Computed values

Within PET-OMat-S+D3(BJ) (machine-learned potential), a sheet of InGaSSe (Cm) (3 layers) is found to have a cleavage energy Ecl of 0.42 J/m^2.